r2SCAN predicts that ordered Zn<sub>0.5</sub>Cd<sub>0.5</sub>S<sub>0.5</sub>Se<sub>0.5</sub> in Cm, no. 8 (under biaxial strain of +1% in the (001) plane) has a lattice constant a of 15.27 Å, a lattice constant b of 4.089 Å, a lattice constant c of 7.051 Å, a density of 4.952 g/cm³, a mean distance to the nearest neighbour of 2.431 Å and a shortest distance from S to its first shell of neighbours of 2.320 Å. r2SCAN gives ThIn in Pbcm, no. 57 a mean Bader charge (Th) of 1.13 e and a mean Bader charge (In) of -1.13 e. r2SCAN gives Er<sub>3</sub>Au<sub>3</sub>Sb<sub>4</sub> in I-43d, no. 220 (at 300 kelvin) a cubic forces at classical thermal displacements percent of harmonic of 20 and a four phonon percent of heat carrying phonons scattering of 5. r2SCAN predicts that Y<sub>4</sub>B in P2/m, no. 10 (remark: the magnetic order is undecided) has a net moment of 0.37 μB/atom. r2SCAN+rVV10 predicts that ordered Hg<sub>0.5</sub>Cd<sub>0.5</sub>Se in R3m, no. 160 (remark: may be too low, without LO-TO splitting) has a highest phonon frequency of 194 cm-1. PBE0 predicts that osmium disulfide in Pnnm, no. 58 has a computed smallest direct gap of 1.780 eV. r2SCAN gives V<sub>4</sub>Ni<sub>2</sub>Rh<sub>3</sub> in C2/m, no. 12 a mean Bader charge (V) of 1.00 e, a mean Bader charge (Ni) of -0.48 e and a mean Bader charge (Rh) of -1.01 e. HSE06 with spin–orbit coupling predicts that electrons in YAg(CO3)2 in C2/c has a Seebeck coefficient at 600 K (doping 1e+18 per cm³) of -559 μV/K, a Seebeck coefficient at 600 K (doping 1e+19 per cm³) of -362 μV/K, a Seebeck coefficient at 600 K (doping 1e+20 per cm³) of -176 μV/K and a Seebeck coefficient at 600 K (doping 1e+21 per cm³) of -52 μV/K.